{"formula": "Y₂Ru₂Si₂C", "sg": "C2/m", "xc": "r²SCAN", "stiffness matrix element C44 [GPa]": 75.0, "stiffness matrix element C55 [GPa]": 81.8, "stiffness matrix element C66 [GPa]": 103, "stiffness matrix element C15 [GPa]": -20.2, "stiffness matrix element C25 [GPa]": 2.6, "stiffness matrix element C35 [GPa]": 25.2}
{"formula": "Ni(NO₃)₃", "sg": "Ima2", "xc": "r2SCAN+U", "stiffness matrix element C11 [GPa]": 62.9, "stiffness matrix element C12 [GPa]": 6.4, "stiffness matrix element C13 [GPa]": 8.6, "stiffness matrix element C22 [GPa]": 32.6, "stiffness matrix element C23 [GPa]": 33.2, "stiffness matrix element C33 [GPa]": 39.1}
{"formula": "TiPd₄Au₄", "sg": "I4/mmm", "xc": "r²SCAN", "stiffness matrix element C11 [GPa]": 222, "stiffness matrix element C12 [GPa]": 123, "stiffness matrix element C13 [GPa]": 156, "stiffness matrix element C33 [GPa]": 227, "stiffness matrix element C44 [GPa]": 77.4, "stiffness matrix element C66 [GPa]": 42.7}
{"formula": "Y₅BSe₄", "sg": "I4/m", "xc": "r²SCAN", "stiffness matrix element C11 [GPa]": 159, "stiffness matrix element C12 [GPa]": 41.1, "stiffness matrix element C13 [GPa]": 26.3, "stiffness matrix element C33 [GPa]": 205, "stiffness matrix element C44 [GPa]": 40.9, "stiffness matrix element C66 [GPa]": 49.6}
{"formula": "MnF5", "sg": "P21", "xc": "r2SCAN+U+rVV10", "stiffness matrix element C46 [GPa]": 0.5}
{"formula": "Ge₃AsTe₆", "sg": "P2₁/m", "xc": "r2SCAN+rVV10", "stiffness matrix element C44 [GPa]": 11.0, "stiffness matrix element C55 [GPa]": 20.7, "stiffness matrix element C66 [GPa]": 23.3, "stiffness matrix element C15 [GPa]": 8.4, "stiffness matrix element C25 [GPa]": 7.8, "stiffness matrix element C35 [GPa]": -2.8}
{"formula": "YAu₄", "sg": "I4/m", "xc": "r²SCAN", "stiffness matrix element C11 [GPa]": 148, "stiffness matrix element C12 [GPa]": 115, "stiffness matrix element C13 [GPa]": 114, "stiffness matrix element C33 [GPa]": 140, "stiffness matrix element C44 [GPa]": 42.7, "stiffness matrix element C66 [GPa]": 40.0}
{"formula": "Zr₃Ni₂Pd₂Sb₄", "sg": "Pm", "xc": "r²SCAN", "stiffness matrix element C11 [GPa]": 146, "stiffness matrix element C12 [GPa]": 86.4, "stiffness matrix element C13 [GPa]": 79.2, "stiffness matrix element C22 [GPa]": 152, "stiffness matrix element C23 [GPa]": 98.4, "stiffness matrix element C33 [GPa]": 206}
{"formula": "LaRh2PtB", "sg": "P4/mmm", "xc": "r²SCAN", "stiffness matrix element C11 [GPa]": 264, "stiffness matrix element C12 [GPa]": 145, "stiffness matrix element C13 [GPa]": 117, "stiffness matrix element C33 [GPa]": 318, "stiffness matrix element C44 [GPa]": 28.5, "stiffness matrix element C66 [GPa]": 68.7}
{"formula": "C₂₄H₂₀O₄PRe", "sg": "I4̄", "xc": "r2SCAN+rVV10", "stiffness matrix element C11 [GPa]": 26.4, "stiffness matrix element C12 [GPa]": 5.0, "stiffness matrix element C13 [GPa]": 13.4, "stiffness matrix element C33 [GPa]": 13.4, "stiffness matrix element C44 [GPa]": 7.6, "stiffness matrix element C66 [GPa]": 2.9}
{"formula": "Fe₂AsTe₃", "sg": "Pm", "xc": "r²SCAN", "stiffness matrix element C46 [GPa]": 1.1}
{"formula": "TaSn₂", "sg": "Fddd", "xc": "r²SCAN", "stiffness matrix element C11 [GPa]": 171, "stiffness matrix element C12 [GPa]": 83.7, "stiffness matrix element C13 [GPa]": 67.0, "stiffness matrix element C22 [GPa]": 198, "stiffness matrix element C23 [GPa]": 69.9, "stiffness matrix element C33 [GPa]": 197}
{"formula": "Sr₃Ni₄P₄", "sg": "Immm", "xc": "r²SCAN", "stiffness matrix element C44 [GPa]": 57.3, "stiffness matrix element C55 [GPa]": 59.5, "stiffness matrix element C66 [GPa]": 50.9}
{"formula": "Mg₅Si₂O₈F₂", "sg": "P2₁/c", "xc": "r²SCAN", "stiffness matrix element C44 [GPa]": 76.0, "stiffness matrix element C55 [GPa]": 74.9, "stiffness matrix element C66 [GPa]": 80.2, "stiffness matrix element C15 [GPa]": 5.3, "stiffness matrix element C25 [GPa]": 2.4, "stiffness matrix element C35 [GPa]": -1.5}
{"formula": "BiGaO₃", "sg": "P2₁/c", "xc": "r²SCAN", "stiffness matrix element C44 [GPa]": 37.9, "stiffness matrix element C55 [GPa]": 12.5, "stiffness matrix element C66 [GPa]": 43.4, "stiffness matrix element C15 [GPa]": 10.1, "stiffness matrix element C25 [GPa]": 4.9, "stiffness matrix element C35 [GPa]": 7.7}
{"formula": "Ta₄NbMn", "sg": "P4/mmm", "xc": "r²SCAN", "stiffness matrix element C11 [GPa]": 331, "stiffness matrix element C12 [GPa]": 156, "stiffness matrix element C13 [GPa]": 154, "stiffness matrix element C33 [GPa]": 300, "stiffness matrix element C44 [GPa]": 75.0, "stiffness matrix element C66 [GPa]": 65.8}
{"formula": "LaTiSi", "sg": "P4/nmm", "xc": "r²SCAN", "stiffness matrix element C11 [GPa]": 116, "stiffness matrix element C12 [GPa]": 55.2, "stiffness matrix element C13 [GPa]": 37.8, "stiffness matrix element C33 [GPa]": 86.7, "stiffness matrix element C44 [GPa]": 40.8, "stiffness matrix element C66 [GPa]": 61.6}
{"formula": "MnP₂S₆", "sg": "C2", "xc": "r2SCAN+rVV10", "stiffness matrix element C44 [GPa]": 6.4, "stiffness matrix element C55 [GPa]": 8.4, "stiffness matrix element C66 [GPa]": 34.5, "stiffness matrix element C15 [GPa]": -0.4, "stiffness matrix element C25 [GPa]": -0.6, "stiffness matrix element C35 [GPa]": -0.1}
{"formula": "C10H8Ag3ClN2O4S2", "sg": "C2/c", "xc": "r2SCAN+rVV10", "stiffness matrix element C44 [GPa]": 1.5, "stiffness matrix element C55 [GPa]": 9.1, "stiffness matrix element C66 [GPa]": 5.8, "stiffness matrix element C15 [GPa]": 10.3, "stiffness matrix element C25 [GPa]": 1.0, "stiffness matrix element C35 [GPa]": 3.7}
{"formula": "Sr₃Co₂IrO₉", "sg": "C2", "xc": "r2SCAN+U", "stiffness matrix element C46 [GPa]": -21.0}
{"formula": "Ag5BiSe4", "sg": "C2/m", "xc": "r²SCAN", "remark": "elastically unstable", "stiffness matrix element C11 [GPa]": 103, "stiffness matrix element C12 [GPa]": 38.0, "stiffness matrix element C13 [GPa]": 52.3, "stiffness matrix element C22 [GPa]": 46.8, "stiffness matrix element C23 [GPa]": 27.8, "stiffness matrix element C33 [GPa]": 65.5}
{"formula": "GdCoGa₅", "sg": "P4/mmm", "xc": "r²SCAN", "stiffness matrix element C11 [GPa]": 190, "stiffness matrix element C12 [GPa]": 39.1, "stiffness matrix element C13 [GPa]": 51.5, "stiffness matrix element C33 [GPa]": 187, "stiffness matrix element C44 [GPa]": 57.8, "stiffness matrix element C66 [GPa]": 56.1}
{"formula": "Hf₂TlC MAX phase", "xc": "r²SCAN", "stiffness matrix element C11 [GPa]": 292, "stiffness matrix element C12 [GPa]": 72.6, "stiffness matrix element C13 [GPa]": 65.9, "stiffness matrix element C33 [GPa]": 253, "stiffness matrix element C44 [GPa]": 75.7}
{"formula": "Pd₃PtGe₄", "sg": "Pm", "xc": "r²SCAN", "stiffness matrix element C11 [GPa]": 207, "stiffness matrix element C12 [GPa]": 122, "stiffness matrix element C13 [GPa]": 104, "stiffness matrix element C22 [GPa]": 174, "stiffness matrix element C23 [GPa]": 120, "stiffness matrix element C33 [GPa]": 200}
{"formula": "Sr₄CuAu₃", "sg": "Pmm2", "xc": "r²SCAN", "stiffness matrix element C11 [GPa]": 56.7, "stiffness matrix element C12 [GPa]": 31.3, "stiffness matrix element C13 [GPa]": 26.6, "stiffness matrix element C22 [GPa]": 64.6, "stiffness matrix element C23 [GPa]": 28.9, "stiffness matrix element C33 [GPa]": 57.8}
{"formula": "C₄H₁₄O₈P₂Zn", "sg": "C2/c", "xc": "r2SCAN+rVV10", "stiffness matrix element C46 [GPa]": -5.8}
{"formula": "ScAu₂Zn₂Ga", "sg": "P3̄m1", "xc": "r²SCAN", "stiffness matrix element C11 [GPa]": 168, "stiffness matrix element C12 [GPa]": 99.3, "stiffness matrix element C13 [GPa]": 68.4, "stiffness matrix element C33 [GPa]": 141, "stiffness matrix element C44 [GPa]": 1.7, "stiffness matrix element C14 [GPa]": 2.6}
{"formula": "HfZr₃C₃N", "sg": "R3m", "xc": "r²SCAN", "stiffness matrix element C11 [GPa]": 491, "stiffness matrix element C12 [GPa]": 117, "stiffness matrix element C13 [GPa]": 120, "stiffness matrix element C33 [GPa]": 479, "stiffness matrix element C44 [GPa]": 188, "stiffness matrix element C14 [GPa]": -2.9}
{"formula": "Li₂C₂O₂N₈·4H₂O", "sg": "P1̄", "xc": "r2SCAN+rVV10", "stiffness matrix element C24 [GPa]": -10.0, "stiffness matrix element C25 [GPa]": 4.6, "stiffness matrix element C26 [GPa]": -6.8, "stiffness matrix element C34 [GPa]": -1.9, "stiffness matrix element C35 [GPa]": -10.5, "stiffness matrix element C36 [GPa]": -8.1}
{"formula": "CrReO₄", "sg": "C2/m", "xc": "r2SCAN+U", "stiffness matrix element C44 [GPa]": 134, "stiffness matrix element C55 [GPa]": 259, "stiffness matrix element C66 [GPa]": 128, "stiffness matrix element C15 [GPa]": 25.8, "stiffness matrix element C25 [GPa]": 20.8, "stiffness matrix element C35 [GPa]": 40.9}
{"formula": "PtCu₂Au₂", "sg": "Cmmm", "xc": "r²SCAN", "remark": "elastically unstable", "stiffness matrix element C44 [GPa]": -25.2, "stiffness matrix element C55 [GPa]": 36.2, "stiffness matrix element C66 [GPa]": 62.1}
{"formula": "Ag₂HgSiTeS₃", "sg": "Cm", "xc": "r2SCAN+rVV10 and r2SCAN", "stiffness matrix element C11 [GPa]": 94.1, "stiffness matrix element C12 [GPa]": 30.5, "stiffness matrix element C13 [GPa]": 46.5, "stiffness matrix element C22 [GPa]": 68.3, "stiffness matrix element C23 [GPa]": 40.4, "stiffness matrix element C33 [GPa]": 63.6}